Simulation summary

Formula & Space group & Case & Theory & Remark & Result \\
\hline
SrCaMg4In2O2 & P4/mmm & 1 + 1 superlattice & LAK & - & N(E) within ~0.4 eV of E$_F$ 0.283 states/eV per atom \\
scandium vanadate (110) with a molybdenum(110) overlayer & - & - & r²SCAN+rVV10 & - & shortest interatomic distance across the interface 2.01 angstrom; dipole potential step across the interface -0.616 eV \\
LaTiN$_2$ & No. 129 & - & r2SCAN & - & net spin moment 0.0 μB/atom \\
Cs2LiTlF6 & Fm-3m & - & r²SCAN shifted to the HSE06 gap & - & photon energy hν at the 10 per micron onset of direct absorption 5.97 eV; direct contribution to the absorption coefficient at 589 nm 0.00 per μm; ideal solar cell efficiency for a 0.5 μm thick absorber with direct absorption only 0.0 % \\
P4/mmm NbRu(101) on Pnma GeSe(100) & - & - & r²SCAN+rVV10 with HSE06 band edges & this method failed a lab check: a barrier's change between two metals on one substrate & Schottky barrier Φ$_n$ 0.485 eV; Schottky barrier Φ$_p$ 0.847 eV \\
SrLaAuO$_3$ & No. 63 & - & r2SCAN & - & bandgap pressure coefficient α$_P$ 11.2 meV/GPa; calculated band-gap deformation potential dE_g/d ln V -0.61 eV; calculated change in the smallest direct energy gap per unit volumetric strain -0.29 eV; bulk modulus 54.3 GPa \\
SrScPt$_2$Zn & No. 119 & - & PBEsol & - & ΔH$_f$ -0.8 eV atom⁻¹ \\
CaAu2Ge2 & I4/mmm & - & r2SCAN & - & intensity reflection coefficient at 450 nm 54 %; intensity reflection coefficient at 550 nm 45 %; intensity reflection coefficient at 633 nm 40 %; intensity reflection coefficient at 650 nm 40 % \\